Simulation summary

Formula, Space group, Functional, Result
trigonal VSTe, P3m1, rVV10+SOC, magnetization M 0.38 μB/atom
monoclinic HfZrCoAs, P2₁/m, r²SCAN, single-crystal elastic constant C46 6.5 GPa